PET-OMat-S (machine-learned potential) gives AuCu4Ag (F-43m) a cell volume (Z = 4) of 333.2 Å³ and a volume per atom of 13.88 Å³.
r²SCAN predicts that monoclinic Ag4 Au3 Mg2 (C2/m, No. 12) has a cell volume (Z = 2) of 312.1 Å³.
GGA-PBEsol predicts that hexagonal close-packed Ag has a cell volume of 33.39 Å³, a number of atoms in the cell of 2 and a volume per atom of 16.70 Å³.
r²SCAN gives CsFeGeO4 (I-4) a cell volume of 274.7 Å³ and a number of formula units Z of 2.
GGA-PBE predicts that orthorhombic Co2 Ho2 Si3 Y1 (Cmcm, No. 63) has a cell volume (Z = 4) of 575.4 Å³.
SevenNet-l3i5 (machine-learned potential) predicts that TaMoCN (P3m1) has a cell volume of 44.29 Å³ and a number of formula units Z of 1.
GGA-PBEsol gives CaCrMoO6 (Cm) a cell volume (Z = 2) of 264.7 Å³.
PBE+D3(BJ) predicts that rhombohedral Au1 F2 H2 Sc1 (R3m, No. 160) has a cell volume (hexagonal axes) of 243.6 Å³, a number of atoms in the cell of 18 and a volume per atom of 13.53 Å³.
GGA-PBEsol gives Li2MgTl (Fm-3m) a cell volume of 297.4 Å³ and a number of formula units Z of 4.
r2SCAN+rVV10 predicts that orthorhombic Cl4 Hg1 Na2 (Pbam, No. 55) has a cell volume (14 atoms) of 327.7 Å³.
GGA-PBEsol predicts that rhombohedral Al1 In1 N4 Sc2 (R3m, No. 160) has a cell volume (hexagonal axes, 24 atoms) of 259.0 Å³ and a volume per atom of 10.79 Å³.
GGA-PBEsol gives tetragonal Hg1 Te2 Zn1 (P-4m2, No. 115) a cell volume of 123.9 Å³ and a number of formula units Z of 1.
r²SCAN gives rhombohedral Li1 Sc1 Se1 Te1 (R3m, No. 160) a cell volume (hexagonal axes, Z = 3) of 352.7 Å³ and a volume per atom of 29.39 Å³.
r²SCAN predicts that hexagonal WSi2 (P6222) has a cell volume (Z = 3) of 120.2 Å³.
MACE-MPA-0 (machine-learned potential) predicts that trigonal Al3 As4 In3 Sb2 (P3m1, No. 156) has a cell volume of 342.6 Å³ and a number of atoms in the cell of 12.
BEEF-vdW gives Y2HfP3 (P-3m1) a cell volume (6 atoms) of 125.2 Å³ and a volume per atom of 20.87 Å³.
r2SCAN+rVV10 gives triclinic B4 Sb3 Zn1 (P1, No. 1) a cell volume (Z = 3) of 413.3 Å³.
EAM (force field) predicts that cubic Nb (Fd-3m, No. 227) has a cell volume of 464.3 Å³ and a number of atoms in the cell of 24.
DFT-LDA gives rhombohedral Ca1 La1 O6 Sn2 (R32, No. 155) a cell volume (hexagonal axes, Z = 3) of 401.1 Å³ and a volume per atom of 13.37 Å³.
r²SCAN predicts that triclinic Al11 Re4 (P-1, No. 2) has a cell volume of 225.9 Å³ and a number of atoms in the cell of 15.
GGA-PBEsol predicts that orthorhombic Cd1 Mn1 Te3 Zn1 (Imm2, No. 44) has a cell volume of 368.9 Å³ and a number of formula units Z of 2.
PET-OMAD-S+D3(BJ) (machine-learned potential) predicts that monoclinic Ag1 I4 In1 (P2/m, No. 10) has a cell volume of 188.2 Å³ and a number of formula units Z of 1.
r²SCAN predicts that orthorhombic In2 Mg1 Ni1 (Cmcm, No. 63) has a cell volume (Z = 4) of 306.2 Å³.
WC predicts that cubic Fe1 O3 Pb1 (Pm-3m, No. 221) has a cell volume (5 atoms) of 56.68 Å³.